DFT results

[DFT-r2SCAN] Ca₄SbPO (I4mm): mean Ca on-site force constant = 90 N/m, mean Sb on-site force constant = 84 N/m, mean P on-site force constant = 75 N/m, mean O on-site force constant = 132 N/m
[DFT-r2SCAN] alpha-Cu₃V₂O₈ (P1̄): mean Cu on-site force constant = 203 N/m, mean V on-site force constant = 709 N/m, mean O on-site force constant = 244 N/m
[r2SCAN+rVV10] Ag2MnGaSe4 (I-4): mean Ag on-site force constant = 59 N/m, mean Mn on-site force constant = 121 N/m, mean Ga on-site force constant = 141 N/m, mean Se on-site force constant = 119 N/m
[r2SCAN+rVV10] BiSiSe₃ (R3̄): mean Bi on-site force constant = 90 N/m, mean Si on-site force constant = 248 N/m, mean Se on-site force constant = 106 N/m